First-principles data

r²SCAN+rVV10 predicts that C6H6AgN3O4 (space group P21/c, No. 14) has a hole mass (along c) of 2.8 m_e and a hole mass (along b) of 4.8 m_e.

r²SCAN+U gives U2BaCs2O7 (space group I4/mmm, No. 139) an electrons per atom (filled shells, Cs 5p) of 5.9, a band centre from the valence band top (filled shells, Cs 5p) of -8.17 eV, an electrons per atom (filled shells, Ba 5p) of 5.9, a band centre from the valence band top (filled shells, Ba 5p) of -12.07 eV, an electrons per atom (filled shells, U 6d) of 1.6 and a band centre from the valence band top (filled shells, U 6d) of -3.77 eV.

DFT (r2SCAN) gives Zn2Rh4FeHf (space group P4/mmm, No. 123) a nearest neighbours (Fe–Rh) of 2.60 Å, a nearest neighbours (Rh–Zn) of 2.60 Å and a nearest neighbours (Hf–Rh) of 2.68 Å.

DFT (r2SCAN) predicts that SrSeO3 (space group P21/c) has a distance to the next valence band of 0.00 eV.

r²SCAN with HSE06 band edges gives bromine-site selenium in MgLi2Br4 (space group Cmmm, No. 65) (4j site at (0, 0.26, 0.5)) an emission width at 300 K (electron capture at charge 0) of 0.62 eV.

DFT (r2SCAN) gives Al2Ca3Ge3O12 (space group Ia-3d, No. 230) a mean electron mass of 0.39 m_e.

DFT (r2SCAN) gives ZrRuAu2 (space group P4/mmm) a resistivity times mean free path along worst axis of 47.3 ×10⁻¹⁶ Ω m².

DFT (r2SCAN) gives the (10-10) surface of CuSmSi (space group P63/mmc, No. 194) (a half-occupied layer of Sm termination above CuSi) a tensile surface stress averaged over directions of -0.1 N/m.

PET-OMAD-S (machine-learned potential) predicts that PtZr3N (space group Cmcm, No. 63) has a volume of 16.7 Å³/atom.

revPBE predicts that FeAl2O4 (space group Fd-3m) has an energy of formation of -2.23 eV/atom. Experiment gives FeAl2O4 (Fd-3m) a formation enthalpy of -1966.5 kJ/mol (hercynite, 298 K).

r²SCAN+rVV10 gives ordered Ba0.5Sr0.5Te (space group R-3m, No. 166) (600 K) a lattice thermal conductivity (a) of 3.1 W/(m K), a lattice thermal conductivity (b) of 3.1 W/(m K) and a lattice thermal conductivity (c) of 3.2 W/(m K).

DFT (r2SCAN) predicts that Zr6NiBi2 (space group P-62m) has a states at the Fermi level of 0.72 per eV per atom.

DFT (r2SCAN) gives AlInHf4N2 (space group P-6m2, No. 187) a volume of 16.2 Å³/atom.

DFT (r2SCAN) gives CrAgS2 (space group R3m, No. 160) an energy above hull of 13 meV/atom, a cohesive energy of 3.80 eV/atom and a density of 5.07 g/cm³.

Boltzmann equation in PET-MAD, on a structure that the potential relaxed and DFT didn't gives Be2W2C3 (space group P63/mmc, No. 194) (temperature: 300) a mean width of the phonons, as a share of their frequency, at 300 K by the Boltzmann equation in a learned potential of 0.34 %, a share of the lattice thermal conductivity that is tunnelling between modes at 300 K by the Boltzmann equation in a learned potential of 0.16 %, a share of the heat-carrying phonons' scattering that is by four-phonon collisions at 300 K by the Boltzmann equation in a learned potential of 3.2 % and a free path beyond which half of the heat is carried at 300 K by the Boltzmann equation in a learned potential of 187.1 nm.

DFT (r2SCAN) predicts that Chevrel-phase Mo6DySe8 has a field gradient Vzz (Mo) of -3.19 ×10²¹ V/m², a field gradient's asymmetry (Mo) of 0.99, a quadrupole coupling size (Mo) of 1.70 MHz and a highest NQR line (Mo) of 0.450 MHz.

r²SCAN with HSE06 band edges predicts that dysprosium-site iron in A-type Dy2O3 has an emission width at 300 K (electron capture at charge 0) of 0.71 eV.

r²SCAN+D3(BJ) gives selenium-site phosphorus (site 4 of 7) in Zr3Hf2Se7Te3 (space group P1, No. 1) (1 out of 14) a lattice constant a of 3.809 Å, a lattice constant b of 9.260 Å, a lattice constant c of 11.91 Å, a mean distance from the doped site to its 3 nearest neighbours of 2.532 Å and a change in volume per atom of -1.390 %.

SG4 predicts that CuPt6Sb (space group Fm-3m, No. 225) has a Poisson's ratio (Hill average) of 0.373, a longitudinal speed of sound in a polycrystal of 4.260 km/s, a transverse speed of sound in a polycrystal of 1.914 km/s and an elastic Debye temperature of 259.6 K.

DFT (r2SCAN) gives Ni8Ge2B3 (space group Pmmn) a shear modulus of 91.4 GPa, a Young's modulus of 240 GPa, a Poisson ratio of 0.32, a density of 8.40 g/cm³, a hydrostatic bulk modulus of 216 GPa and a universal anisotropy index of 0.46.

DFT (r2SCAN) predicts that Ba2InNbO6 (space group P4/mmm) has a volume of 14.4 Å³/atom.

HSE06 + SOC predicts that electrons in Ag2Al2TeSe3 (space group C2) has a Seebeck coefficient at 900 K (doping 1e+18 per cm³) of -411 μV/K, a Seebeck coefficient at 900 K (doping 1e+19 per cm³) of -221 μV/K and a Seebeck coefficient at 900 K (doping 1e+20 per cm³) of -78 μV/K.

DFT (r2SCAN) gives Ni2InGa5 (space group Immm) a wavelength (dip in reflectance) of 460 nm and a reflectance (dip in reflectance) of 56 %.

r²SCAN+U gives double perovskite Ti2MnCaO6 (space group P42mc, No. 105) an electrons per atom (filled shells, Mn 3d) of 5.2, a band centre from the valence band top (filled shells, Mn 3d) of -2.58 eV, an electrons per atom (filled shells, Ti 3d) of 1.9, a band centre from the valence band top (filled shells, Ti 3d) of -4.33 eV, an electrons per atom (filled shells, O 2p) of 5.1 and a band centre from the valence band top (filled shells, O 2p) of -3.48 eV.